niobium disulfide (NbS2) (R-3m, #166), biaxially strained by +2.4% in the (0001) plane / PBEsol+DMFT / coefficient of the T-linear term in the electronic heat capacity: 6.171 mJ/(mol K²) [experimental value: unstrained NbS2 (phase not stated): Sommerfeld coefficient 10.71 mJ/(mol K²)]
Mo2STe3 (P3m1, #156), (0001) plane strained biaxially by +3%, remaining dimensions unchanged / PBEsol+DMFT / coefficient of the T-linear term in the electronic heat capacity: 1.518 mJ/(mol K²)
C3OTi4 (Cmmm, #65) / PBEsol+DMFT / coefficient of the T-linear term in the electronic heat capacity: 5.968 mJ/(mol K²)
InNiY4 (F-43m, #216) / DFT (r2SCAN) / convex hull distance ΔE_hull: 13 meV atom⁻¹ / cohesive energy per atom: 4.31 eV per atom / DOS(E_F): 0.99 per eV per atom / bare Sommerfeld coefficient: 14.04 mJ/(mol K²) / density ρ: 5.58 g/cm³